According to r2SCAN, YInO3 (Pnma) has a total magnetic moment per formula unit of 0.00 μB.
At the r2SCAN level, L10 PtFe (P4/mmm) shows a total magnetic moment per formula unit of 3.56 μB.
At the r2SCAN+U level, V2Si2O7 (P-1) shows a total magnetic moment per formula unit of 0.00 μB.
At the r2SCAN level, CuRb2BrCl2I (Amm2) (remark: not the ground state; doubtful: two programs disagree under PBEsol) shows a total magnetic moment per formula unit of 1.00 μB.
According to r2SCAN+rVV10, In2Cs4S5 (P-1) has a total magnetic moment per formula unit of 0.00 μB.
According to r2SCAN, ReMgPb2O6 (Fm-3m) has a total magnetic moment per formula unit of 1.0 μB.
At the PBE level, SnFeCu2 (Amm2) (remark: another spin order may be lower) shows a total magnetic moment per formula unit of 2.32 μB.
According to r2SCAN, Pt3Co8 (C2/m) has a total magnetic moment per formula unit of 16.43 μB.
At the TPSS level, awaruite (FeNi3) shows a total magnetic moment per formula unit of 4.79 μB.
According to r2SCAN, Pt4Rh (I4/m) has a total magnetic moment per formula unit of 2.33 μB.
According to r2SCAN, copper(II) telluride (P-3m1) has a total magnetic moment per formula unit of 0.00 μB.
At the r2SCAN level, Y6SbS4 (Cmcm) shows a total magnetic moment per formula unit of 0.00 μB.